DFT results

Formula  Symmetry  Case  measured  Method  Remark  Surface energy per unit area [J m⁻²]
Ir8Nb(110) surface  I4/mmm  slab thickness = 11.6 Å  -  r2SCAN+SOC  doubtful: it includes the strain energy of another functional's geometry  3.0
alpha-SnS(100) surface  -  -  -  r2SCAN+rVV10  -  0.3
Ti7La8Sb8SiO48(10-10) surface  P312  -  -  r2SCAN  may be polar  1.5
Co4Fe5Ge(401) surface  C2/m  -  -  r2SCAN  -  2.5
Cu2Pd2Ba3(010) surface  C2/m  slab thickness = 10.9 Å  -  r2SCAN+SOC  doubtful: it includes the strain energy of another functional's geometry  0.7
VTe4(100) surface  P4/mcc  Te termination above Te and V  -  r2SCAN+rVV10  -  0.4
Zn5Au5Sr2(011) surface  Pmmm  -  -  r2SCAN  -  0.9
RuCa2O4(010) surface  Pbca  O termination above Ca  -  r2SCAN  -  1.2
rutile VO2(001) surface  -  slab thickness = 5.6 Å  -  LDA  doubtful: it includes the strain energy of another functional's geometry  1.6
BaBi2O6  P-31m  (0001) surface  -  r2SCAN  perhaps lowered by a distortion  1.5
CoCr2B2(101) surface  P4/mbm  slab thickness = 7.8 Å  -  SevenNet-l3i5 (machine-learned potential)  -  3.8
TiO2(20-1) surface  C2/m  -  TiO2 (rutile, P42/mnm): mean surface energy = 2.2 J/m² (anhydrous surface)  r2SCAN  -  0.3